Simulation summary

We ran MACE-MPA-0 (machine-learned potential) on Cu2InMnSe4 (I-42m) and found that its volume of the conventional unit cell (Z = 2) is 383.7 Å³.
When Cs3CuWSeS4 (P21/m) is calculated with DFT (PBEsol), the volume of the unit cell is 694.6 Å³ and the number of formula units Z is 2.
We ran DFT (r2SCAN) on MnRu2P (Fm-3m) and found that its unit-cell volume (16 atoms) is 202.1 Å³.
We ran optB88-vdW on Heusler NbRu2Al and found that its conventional cell volume (16 atoms) is 238.9 Å³ and its volume per atom is 14.93 Å³.
When NaCl-type silver(I) iodide is calculated with DFT (PBEsol), the unit cell volume (8 atoms) is 214.5 Å³.
We ran SOGGA on Al5As3O3 (Pmm2) and found that its volume of the conventional unit cell is 210.0 Å³, its number of formula units Z is 1 and its volume per atom is 19.09 Å³.
We ran DFT (PBEsol) on Si2CGe (I-42d) and found that its volume of the unit cell (Z = 4) is 237.1 Å³.
We ran DFT (r2SCAN) on Li2CuP (P63/mmc) and found that its volume of the unit cell is 107.0 Å³ and its number of atoms in the cell is 8.
We ran PET-MAD-S 1.6 (machine-learned potential) on VGe2Sb (R3m) and found that its unit cell volume (hexagonal axes) is 237.2 Å³, its number of formula units Z is 3 and its volume per atom is 19.76 Å³.
We ran DFT (r2SCAN) on InTaN2 (R-3m) and found that its conventional cell volume (hexagonal axes, Z = 3) is 170.3 Å³ and its volume per atom is 14.19 Å³.
We ran DFT (r2SCAN) on Sr2Rh3AuSn4 (P-4m2) and found that its unit cell volume is 229.2 Å³ and its number of atoms in the cell is 10.
We ran revPBE on VFe (Pm-3m) and found that its cell volume V (Z = 1) is 24.65 Å³.
We ran SCAN+rVV10 on RhIn (P63/mmc) and found that its unit-cell volume is 74.92 Å³ and its number of formula units Z is 2.
We ran PET-MAD-S 1.6 (machine-learned potential) on Cu2PBr (R3m) and found that its cell volume V (hexagonal axes, 12 atoms) is 234.2 Å³.
We ran PET-OMat-S (machine-learned potential) on Zr8In4GaSn3 (I4/mmm) and found that its conventional cell volume is 701.5 Å³ and its number of formula units Z is 2.
When Zr2RhGe (P21/m) is calculated with SevenNet-0 (machine-learned potential), the conventional cell volume is 152.3 Å³ and the number of formula units Z is 2.
When Li3Ni2CoO6 (C2/m) is calculated with r2SCAN+U, the unit-cell volume is 198.5 Å³ and the number of atoms in the cell is 24.
When Cs2K5Au3 (Cmc21) is calculated with DFT (r2SCAN), the cell volume V is 1829 Å³ and the number of formula units Z is 4.
We ran SevenNet-0 (machine-learned potential) on La3N2S (P-3m1) and found that its unit cell volume (6 atoms) is 125.1 Å³.
We ran PET-OMat-S (machine-learned potential) on CoPt2Pd (P4/mmm) and found that its unit cell volume is 57.76 Å³ and its number of atoms in the cell is 4.
We ran DFT (r2SCAN) on Cs2HgZrF6 (Fm-3m) and found that its unit cell volume (40 atoms) is 974.0 Å³.
We ran DFT (PBEsol) on TiBi (P213) and found that its unit-cell volume (Z = 4) is 167.6 Å³.
When Li3SrN3 (P1) is calculated with DFT (r2SCAN), the volume of the unit cell (Z = 1) is 91.56 Å³.
When CoAl4 (R-3m) is calculated with optPBE-vdW, the unit cell volume (hexagonal axes) is 224.4 Å³ and the number of atoms in the cell is 15.